First-principles data

[GGA-PBE] Ti₃GaB₂ in P2/m, No. 10: unit cell volume (Z = 2) = 154.3 Å³, volume per atom = 12.86 Å³
[MACE-MPA-0 (machine-learned potential)] YAlO₃ in Cm, No. 8: unit cell volume (Z = 4) = 258.2 Å³
[r2SCANh] ZnSiAsP in I212121: unit cell volume (Z = 4) = 321.3 Å³
[r2SCAN+rVV10] Sr₂PdBi₂ in C2/m, No. 12: unit cell volume (20 atoms) = 605.8 Å³
[r²SCAN] Mn₂FeAs in Cmcm, No. 63: unit cell volume (16 atoms) = 226.2 Å³
[PET-OMAD-S (machine-learned potential)] InAlSb2 in Pmm2: unit cell volume (12 atoms) = 380.7 Å³
[HSE] Ga3BP4 in Amm2: unit cell volume (Z = 2) = 287.7 Å³
[DFT-LDA] CdSnPAs in I212121: unit cell volume = 412.5 Å³, number of atoms in the cell = 16
[vdW-DF2] YNi₄InAl₂ in R3̄m, No. 166: unit cell volume (hexagonal axes) = 415.4 Å³, number of atoms in the cell = 24
[MACE-MPA-0 (machine-learned potential)] Sr₂RuCuO₆ in I4/m, No. 87: unit cell volume (Z = 2) = 250.2 Å³
[GGA-PBEsol] WMo in Imma, No. 74: unit cell volume = 124.1 Å³, number of atoms in the cell = 8
[r²SCAN] PtSe₂ in P3̄m1, No. 164: unit cell volume = 69.75 Å³, number of atoms in the cell = 3
[GGA-PBE] SrBi3 in Pm-3n: unit cell volume = 269.4 Å³, number of atoms in the cell = 8
[SevenNet-0 (machine-learned potential)] Hg5Se2Te3 in C2: unit cell volume = 691.1 Å³, number of formula units Z = 2, volume per atom = 34.55 Å³
[GGA-PBEsol] Ti₄AuAg in P4/mmm, No. 123: unit cell volume = 99.53 Å³, number of formula units Z = 1, volume per atom = 16.59 Å³
[GGA-PBEsol] BaWO₃ in Pm3̄m, No. 221: unit cell volume = 65.16 Å³, number of atoms in the cell = 5
[HSE] ZrIrAl in P6̄2m, No. 189: unit cell volume = 154.4 Å³, number of atoms in the cell = 9
[r²SCAN] Ti₃V₃MoCo in Fmmm, No. 69: unit cell volume (Z = 8) = 919.4 Å³, volume per atom = 14.37 Å³
[MACE-MPA-0 (machine-learned potential)] TiGaP in P6̄2m, No. 189: unit cell volume = 136.6 Å³, number of formula units Z = 3
[GGA-PBEsol] antiperovskite Ca3SnO in Pm-3m: unit cell volume = 109.2 Å³, number of atoms in the cell = 5
[r²SCAN] La₃Ir₃Ga₂ in Cmcm, No. 63: unit cell volume = 713.0 Å³, number of atoms in the cell = 32
[r²SCAN] La₂LuS₃ in P3̄m1, No. 164: unit cell volume = 140.0 Å³, number of atoms in the cell = 6
[r2SCAN+rVV10] K₃SbS₄ in Fmm2, No. 42: unit cell volume = 902.1 Å³, number of formula units Z = 4, volume per atom = 28.19 Å³
[GGA-PBEsol] SnSi₂Ge₃ in P3m1, No. 156: unit cell volume (6 atoms) = 141.3 Å³
[PET-OMat-S (machine-learned potential)] Na₂VCS in P6̄m2, No. 187: unit cell volume = 100.3 Å³, number of atoms in the cell = 5
[r²SCAN] half-Heusler ErPdBi: unit cell volume = 296.2 Å³, number of atoms in the cell = 12
[rev-vdW-DF2] SrHBr in P4/nmm, No. 129: unit cell volume = 128.1 Å³, number of atoms in the cell = 6, volume per atom = 21.35 Å³
[MACE-MPA-0 (machine-learned potential)] ScAgO₂ in P3m1, No. 156: unit cell volume (4 atoms) = 54.40 Å³, volume per atom = 13.60 Å³
[DFT-LDA] Na2HgO2 in I4/mmm: unit cell volume = 142.4 Å³, number of formula units Z = 2
[r²SCAN] C₄N₆ in Cmce, No. 64: unit cell volume (Z = 4) = 588.4 Å³
[PET-MAD-S 1.6 (machine-learned potential)] wurtzite AlAs in P63mc: unit cell volume = 91.80 Å³, number of atoms in the cell = 4
[r²SCAN] BaRu₂BP in I4mm, No. 107: unit cell volume (Z = 2) = 188.3 Å³, volume per atom = 18.83 Å³